Compound	Symmetry	Method	Remark	Result
RbBa4Nb11O22	P4/mmm	DFT-r2SCAN	-	volume of the conventional unit cell 539.6 Å³; number of formula units Z 1; volume per atom 14.20 Å³
rock-salt AlN	-	DFT-r2SCAN	-	cell volume V 65.64 Å³; number of atoms in the cell 8; volume per atom 8.205 Å³
TlSeO₃F	P2₁/m, no. 11	DFT-HSE06	-	conventional cell volume 195.3 Å³; number of formula units Z 2
titanium silicide (Ti₃Si)	Cmcm, no. 63	r2SCAN+rVV10	-	cell volume V (16 atoms) 245.2 Å³
GaAlBP₃	Imm2, no. 44	DFT-HSE06	-	cell volume V (12 atoms) 207.1 Å³
ScTaN₂O	Ima2, no. 46	SG4	-	conventional cell volume 229.5 Å³; number of atoms in the cell 20
C₁₂H₁₈Mn₃N₄O₁₈	P1̄, no. 2	r2SCAN+U+rVV10	-	unit cell volume (Z = 1) 503.2 Å³; volume per atom 9.150 Å³
cesium zinc indium selenide (Cs₇Zn₁₂InSe₁₆)	P1, no. 1	r2SCAN+rVV10	-	cell volume V (36 atoms) 1000 Å³
titanium hydride (TiH₂)	P4₂/mnm, no. 136	PET-OMat-S (machine-learned potential)	doubtful: it relaxed to a cell whose proportions differ from the given one's by over 8%	unit cell volume 47.78 Å³; number of formula units Z 2; volume per atom 7.964 Å³
francium rubidium aluminum fluoride (Fr₂Rb₂Al₅F₁₉)	P4mm, no. 99	DFT-r2SCAN	-	cell volume V 404.6 Å³; number of atoms in the cell 28; volume per atom 14.45 Å³
Sr-La-Bi compound Sr₂La₂Bi₃	I2₁3, no. 199	r2SCAN+rVV10	-	unit-cell volume (28 atoms) 992.3 Å³
Mg-Sc-Ru compound Mg₃Sc₄Ru	P4/mmm, no. 123	BEEF-vdW	-	conventional cell volume (8 atoms) 174.9 Å³; volume per atom 21.86 Å³